DFT-r2SCAN gives chalcopyrite magnesium silicon arsenide a volume of the unit cell of 374.2 Å³ and a number of atoms in the cell of 16.
WC predicts that LuCuPbSe3 [#63] has a volume of the unit cell (24 atoms) of 549.7 Å³.
GAM gives Pb2Cd2SnS5 [#107] a unit cell volume (Z = 2) of 528.4 Å³ and a volume per atom of 26.42 Å³.
r²SCAN+rVV10 predicts that Yb2Pd2Cd [#127] has a cell volume of 213.1 Å³, a number of atoms in the cell of 10 and a volume per atom of 21.31 Å³.
DFT-PBEsol predicts that Ca2Fe2Pb2C [#12] has a conventional cell volume of 276.8 Å³, a number of formula units Z of 2 and a volume per atom of 19.77 Å³.
vdW-DF-C09 gives Ta2CoNi3 [#166] a unit cell volume (hexagonal axes, 18 atoms) of 223.5 Å³.
WC gives ZrGe2N4 [#160] a volume of the conventional unit cell (hexagonal axes) of 487.5 Å³, a number of formula units Z of 6 and a volume per atom of 11.61 Å³.
DFT-HSE06 gives Ni2AuZn [#123] (remark: doubtful: the cell isn't fully relaxed) a unit cell volume (Z = 1) of 54.58 Å³.
DFT-r2SCAN gives MoMn5C3 [#8] a unit-cell volume (18 atoms) of 192.6 Å³.
DFT-PBE predicts that Ti3Pt3GeSi2 [#174] has a unit cell volume (Z = 1) of 137.9 Å³ and a volume per atom of 15.32 Å³.
r²SCAN+D3(BJ) predicts that Ag2CeN2 [#164] has a unit cell volume (5 atoms) of 74.40 Å³.
PET-MAD-S 1.6 (machine-learned potential) gives ferroelectric LN [#161] a unit cell volume (hexagonal axes, 30 atoms) of 315.9 Å³.